PBEsol gives orthorhombic Al6Co2NiRh3 (space group Immm, orthorhombic) an E_mix (ref. Rh5NiAl6 and Co5NiAl6, both Immm) of 21.57 meV atom⁻¹.